Calculated properties

| crystal | symmetry | case | theory | remark | result |
|---|---|---|---|---|---|
| BaSrTi2O6 | I4mm | electrons | HSE06 with spin–orbit coupling | - | thermopower at 300 K for a doping level of 1e+18 cm⁻³ -509 uV/K; thermopower at 300 K for a doping level of 1e+19 cm⁻³ -314 uV/K; thermopower at 300 K for a doping level of 1e+20 cm⁻³ -140 uV/K; thermopower at 300 K for a doping level of 1e+21 cm⁻³ -35 uV/K |
| IrCaNaH6 | F-43m, no. 216 | electrons as charge carriers | r2SCAN with spin–orbit coupling | - | thermopower at 300 K for a doping level of 1e+18 cm⁻³ -509 uV/K; thermopower at 300 K for a doping level of 1e+19 cm⁻³ -312 uV/K; thermopower at 300 K for a doping level of 1e+20 cm⁻³ -134 uV/K; thermopower at 300 K for a doping level of 1e+21 cm⁻³ -35 uV/K |
| ZnAgAsS3 | Cc, no. 9 | holes | r2SCAN with spin–orbit coupling | - | thermopower at 300 K for a doping level of 1e+18 cm⁻³ 608 uV/K; thermopower at 300 K for a doping level of 1e+19 cm⁻³ 411 uV/K; thermopower at 300 K for a doping level of 1e+20 cm⁻³ 222 uV/K; thermopower at 300 K for a doping level of 1e+21 cm⁻³ 84 uV/K |
| α-MgCl2 | - | electrons as charge carriers | HSE06 with spin–orbit coupling | - | thermopower at 300 K for a doping level of 1e+18 cm⁻³ -367 uV/K; thermopower at 300 K for a doping level of 1e+19 cm⁻³ -180 uV/K; thermopower at 300 K for a doping level of 1e+20 cm⁻³ -52 uV/K |
| Ba2TiO4 | P21/c | holes | r2SCAN with spin–orbit coupling | - | thermopower at 300 K for a doping level of 1e+18 cm⁻³ 638 uV/K; thermopower at 300 K for a doping level of 1e+19 cm⁻³ 441 uV/K; thermopower at 300 K for a doping level of 1e+20 cm⁻³ 247 uV/K; thermopower at 300 K for a doping level of 1e+21 cm⁻³ 86 uV/K |
| MgLiAs | F-43m, no. 216 | electrons as charge carriers | r2SCAN with spin–orbit coupling | - | thermopower at 300 K for a doping level of 1e+18 cm⁻³ -442 uV/K; thermopower at 300 K for a doping level of 1e+19 cm⁻³ -249 uV/K; thermopower at 300 K for a doping level of 1e+20 cm⁻³ -89 uV/K; thermopower at 300 K for a doping level of 1e+21 cm⁻³ -22 uV/K |
| claudetite (As2O3) | - | holes | HSE06 with spin–orbit coupling | - | thermopower at 300 K for a doping level of 1e+18 cm⁻³ 664 uV/K; thermopower at 300 K for a doping level of 1e+19 cm⁻³ 465 uV/K; thermopower at 300 K for a doping level of 1e+20 cm⁻³ 270 uV/K; thermopower at 300 K for a doping level of 1e+21 cm⁻³ 100 uV/K |
| Ba5Bi2OTe | P4/mmm | electrons | r2SCAN with spin–orbit coupling | The undoped crystal's own electrons and holes change the coefficient by 10 μV/K or more up to 10¹⁹ per cm³ at 600 K and up to 10¹⁹ at 900 K, and the second set's often at heavier doping and lower temperature too. Those values, of which some even have their sign reversed, hang on the gap, and on giving electrons and holes the same relaxation time. r2SCAN usually makes a gap too narrow | thermopower at 300 K for a doping level of 1e+18 cm⁻³ -322 uV/K; thermopower at 300 K for a doping level of 1e+19 cm⁻³ -150 uV/K; thermopower at 300 K for a doping level of 1e+20 cm⁻³ -53 uV/K; thermopower at 300 K for a doping level of 1e+21 cm⁻³ -39 uV/K |